Calculated properties

1. Ba2TaWO6 (Fm-3m): r2SCAN+U electrons per atom (filled shells, Ba 5p) 5.9, band centre from the valence band top (filled shells, Ba 5p) -12.91 eV, electrons per atom (filled shells, Ta 5d) 2.4, band centre from the valence band top (filled shells, Ta 5d) -5.80 eV, electrons per atom (filled shells, W 5d) 3.9, band centre from the valence band top (filled shells, W 5d) -3.43 eV
2. MgB2C2 (Pnnm): HSE06 hybrid DFT computed least direct gap 2.59 eV, density 2.53 g/cm³, energy above competing phases 7 meV/atom
3. YMn6Si6 (P6/mmm): r2SCAN meta-GGA volume 13.4 Å³/atom
4. C21H15FO2S (P21): HSE06 hybrid DFT computed band gap 3.57 eV
5. KPt3O6 (Cmmm): r2SCAN meta-GGA magnetisation 0.060 T, spin polarisation at Fermi level -44 %
6. HfCu4Si2 (P42/mnm): r2SCAN meta-GGA energy of formation -0.33 eV/atom
7. Ta3WTe2S6 (Imm2): r2SCAN+rVV10 field gradient Vzz (W) -14.2 ×10²¹ V/m², field gradient's asymmetry (W) 0.16, field gradient Vzz (Te) 30.8 ×10²¹ V/m², field gradient's asymmetry (Te) 0.14
8. Ca3Ni2In5 (P4/mbm): r2SCAN meta-GGA reflectance (450 nm) 58 %, reflectance (550 nm) 60 %, reflectance (633 nm) 60 %, reflectance (650 nm) 61 %
9. La8Co2In3 (Pmn21): r2SCAN meta-GGA states at the Fermi level per eV per atom of its element (La 5d) 0.69, states at the Fermi level per eV per atom of its element (La 4f) 0.076, states at the Fermi level per eV per atom of its element (Co 3d) 0.42, states at the Fermi level per eV per atom of its element (In 5s) 0.016, states at the Fermi level per eV per atom of its element (In 5p) 0.33
10. ordered Cd0.25Hg0.75Te (Pmn21), -1.5% biaxial strain in the (001) plane: DFT (PBEsol) energy relative to the unstrained cell 3.839 meV/atom, mean in-plane stress, positive in tension -1.161 GPa
11. ZnCdSe (31.25% Zn)/CdMgSe (31.25% Cd) heterojunction, (001) orientation, at the in-plane lattice constant of Zn0.375Cd0.625Se: HSE06 with spin–orbit coupling electron barrier from the first layer into the second 0.618 eV, hole barrier from the first layer into the second 0.513 eV, computed first layer's gap 1.57 eV, computed second layer's gap 2.70 eV
12. K3MoO3(PO4) (C2/m): r2SCAN meta-GGA rms displacement along one axis at 298 K (K) 0.133 Å, rms displacement along one axis at 298 K (Mo) 0.096 Å, rms displacement along one axis at 298 K (P) 0.094 Å, rms displacement along one axis at 298 K (O) 0.127 Å
13. C8H7BF4O2Si (P-1): r2SCAN+rVV10 mean Bader charge (H) 0.13 e, mean Bader charge (Si) 3.02 e, mean Bader charge (B) 2.31 e, mean Bader charge (C) -0.06 e, mean Bader charge (O) -1.54 e, mean Bader charge (F) -0.67 e
14. ullmannite-type PdSbS: r2SCAN meta-GGA highest phonon energy 37 meV
15. AgCu2VSe4 (P-42m), holes: HSE06 with spin–orbit coupling Seebeck coefficient at 300 K (doping 1e+18 per cm³) 523 μV/K, Seebeck coefficient at 300 K (doping 1e+19 per cm³) 331 μV/K, Seebeck coefficient at 300 K (doping 1e+20 per cm³) 170 μV/K, Seebeck coefficient at 300 K (doping 1e+21 per cm³) 50 μV/K
16. CuZn2GaTe4 (I-42m): r2SCAN with spin–orbit coupling (remark: The undoped crystal's own electrons and holes change the coefficient by 10 μV/K or more up to 10¹⁸ per cm³ at 900 K, and the second set's often at heavier doping and lower temperature too. Those values hang on the gap, and on giving electrons and holes the same relaxation time. r2SCAN usually makes a gap too narrow. HSE06 gives these bands a gap of 1.54 eV) undoped Seebeck coefficient (600 K) -279 μV/K, undoped Seebeck coefficient (900 K) -154 μV/K
17. TiMoCo6 (Pmm2): r2SCAN meta-GGA plasma frequency 2.47 eV, rms Fermi velocity 1.79 ×10⁵ m/s, resistivity times mean free path 15.8 ×10⁻¹⁶ Ω m², lowest plasma frequency 1.82 eV, highest plasma frequency 3.07 eV, resistivity times mean free path along best axis 10.5 ×10⁻¹⁶ Ω m²
18. InZr3Te6 (P21/m): r2SCAN+rVV10 resistivity times mean free path along worst axis 398 ×10⁻¹⁶ Ω m²
19. ordered V2Ge0.5Si0.5C (P-6m2): r2SCAN meta-GGA plasma frequency 3.73 eV, rms Fermi velocity 3.25 ×10⁵ m/s, resistivity times mean free path 13.4 ×10⁻¹⁶ Ω m², lowest plasma frequency 3.45 eV, highest plasma frequency 3.86 eV, resistivity times mean free path along best axis 12.8 ×10⁻¹⁶ Ω m²
20. RbKPtS2 (Imm2): r2SCAN+rVV10 electrons per atom (filled shells, Rb 4p) 6.0, band centre from the valence band top (filled shells, Rb 4p) -11.25 eV, electrons per atom (filled shells, K 3p) 6.0, band centre from the valence band top (filled shells, K 3p) -14.33 eV, electrons per atom (filled shells, Pt 5d) 8.7, band centre from the valence band top (filled shells, Pt 5d) -2.75 eV
21. Pd8Sn2As (P4/mmm): r2SCAN meta-GGA plasma frequency 3.22 eV, rms Fermi velocity 3.80 ×10⁵ m/s, resistivity times mean free path 20.5 ×10⁻¹⁶ Ω m², lowest plasma frequency 3.14 eV, highest plasma frequency 3.26 eV, resistivity times mean free path along best axis 19.8 ×10⁻¹⁶ Ω m²
22. orthorhombic BaCl2 (Pnma): HSE06 hybrid DFT computed least direct gap 6.29 eV
23. TeS (P1), conduction-band electrons: r2SCAN with spin–orbit coupling (remark: The undoped crystal's own electrons and holes change the coefficient by 10 μV/K or more up to 10¹⁸ per cm³ at 900 K, and the second set's often at heavier doping and lower temperature too. Those values hang on the gap, and on giving electrons and holes the same relaxation time. r2SCAN usually makes a gap too narrow. HSE06 gives these bands a gap of 1.33 eV) highest power factor over relaxation time (with a coefficient of at least 100 microvolt per K, 300 K) 3.2 ×10¹⁰ W/(m K² s), highest power factor over relaxation time (with a coefficient of at least 100 microvolt per K, 600 K) 18 ×10¹⁰ W/(m K² s)
24. Ti–Al–Hf–O glass (14.7 at.% Ti, 10.2 at.% Al, 10.2 at.% Hf and 65 at.% O): r2SCAN+rVV10 (remark: a learned potential made the glass) density 5.52 g/cm³
25. TiIr2Al (Fm-3m), on the lattice of TiCo2Al: rVV10 lowest optical phonon at the zone centre (negative if imaginary) 145.3 cm⁻¹
26. Gd2SeCl4 (C2/c): r2SCAN meta-GGA computed band gap 2.46 eV
27. BaSbO3 (R-3): vdW-DF2 lowest optical phonon at the zone centre (negative if imaginary) 24.06 cm⁻¹
28. Sc3Zr3MnAs2 (P-62m): r2SCAN with spin–orbit coupling magnetic anisotropy constant 0.015 MJ/m³, magnetic anisotropy energy 0.017 meV per magnetic atom
29. BiTeO4 (Cc): r2SCAN meta-GGA electronic permittivity by r2SCAN 5.27
30. YTiGe3 (P63/mmc): r2SCAN meta-GGA interband ε2 (0.5 eV) 30, interband ε2 (0.75 eV) 30, interband ε2 (1 eV) 26, interband ε2 (1.25 eV) 33, interband ε2 (1.5 eV) 26, interband ε2 (2 eV) 20
31. Pd9Pt2Bi (P4/mmm): r2SCAN meta-GGA electrons per atom (filled shells, Pd 4d) 9.3, band centre from the Fermi level (filled shells, Pd 4d) -2.62 eV, electrons per atom (filled shells, Pt 5d) 9.0, band centre from the Fermi level (filled shells, Pt 5d) -2.80 eV, electrons per atom (filled shells, Bi 6s) 1.7, band centre from the Fermi level (filled shells, Bi 6s) -11.43 eV
32. hcp Ar (P63/mmc): rVV10 volume 33.7 Å³/atom